Calculated properties

Task: estimate the r2SCAN+rVV10 shifted to the HSE06 gap result for C12H30N2O7 (R3).
Answer: n(0) 1.58, electronic contribution to the dielectric constant 2.50, index of refraction n for 589 nm light 1.59, long-wavelength Δn 0.023, Δn at 589 nm 0.024 and ν_d 70

Q: What does r2SCAN+rVV10 give for BaSrMgS3 (Pnma)?
A: The electric field gradient V_zz at Ba is -5.99 ×10²¹ V/m², the EFG asymmetry (Ba) is 0.09, the size of the Ba NMR quadrupolar coupling C_Q is 34.2 MHz, the highest Ba NQR frequency is 17.1 MHz, the electric field gradient V_zz at Sr is -3.07 ×10²¹ V/m² and the EFG asymmetry (Sr) is 0.95.

Q: What does HSE03+SOC give for ordered In0.5Al0.5P0.25Sb0.25As0.5 (Pm)?
A: The calculated smallest direct gap is 0.986 eV.

Q: What does r2SCAN give for Hf2AlSi (P21/m)?
A: The unscreened intraband plasma energy is 3.87 eV, the smallest principal value of unscreened ħω_p is 3.10 eV, the position of the lowest plasmon resonance is 17.62 eV, the solar absorptance α_s (opaque) is 49 %, the visible light transmission (VLT) through a 10 nm film is 26 % and the hyperbolic bandwidth is 0.00 eV.

Task: estimate the r2SCAN+rVV10 result for CsHg2VCl8 (P-1).
Answer: net magnetization 0.0 μ_B/atom

Q: What does r2SCAN give for CsCl-type LuIr?
A: The cohesive energy is 6.69 eV atom⁻¹.

Q: What does r2SCAN+SOC give for holes in Ba2CaMoO6 (Fm-3m)?
A: The 900 K Seebeck coefficient when doped to 1e+18 carriers per cubic centimeter is 858 μV K⁻¹, the 900 K Seebeck coefficient when doped to 1e+19 carriers per cubic centimeter is 660 μV K⁻¹, the 900 K Seebeck coefficient when doped to 1e+20 carriers per cubic centimeter is 462 μV K⁻¹ and the 900 K Seebeck coefficient when doped to 1e+21 carriers per cubic centimeter is 263 μV K⁻¹.

Q: What does SevenNet-0 (machine-learned potential) give for CuHg2GaTeS3 (Cm)?
A: The formation energy is -0.3 eV atom⁻¹.

Task: estimate the HSE06 result for Pr2Cu2O5 (Pbam) (remark: 4f moments left out).
Answer: maximum absolute local magnetic moment on Cu (atomic-sphere integration) 0.68 μB

Q: What does HSE06 give for Ga substituting for Pb (site 2 of 4) in Pb4Cd2SnTe7 (Cm) (1 in 12) (remark: doubtful: it includes the strain energy of another functional's geometry)?
A: The ΔE_sub is 0.8 eV.

Q: What does r2SCAN+rVV10 give for Co(IO3)2·4H2O (P21/c)?
A: The E_above_hull is 10 meV per atom, the crystal binding energy relative to isolated atoms is 3.48 eV atom⁻¹, the density is 3.71 g/cm^3 and the formation energy per atom including spin-orbit coupling is -0.854 eV atom⁻¹.
Experimentally, it has a density of 3.46 g/cm³. Experimentally, Co(IO3)2(H2O)4 (phase not stated) has a formation enthalpy of -1682 kJ/mol (298 K).

Task: estimate the r2SCAN result for Ba2Zn2(PO4)2(TeO3) (P21/c).
Answer: elastic constant C11 80.4 GPa, elastic constant C12 34.9 GPa, elastic constant C13 31.8 GPa, elastic constant C22 84.3 GPa, elastic constant C23 45.1 GPa and elastic constant C33 102 GPa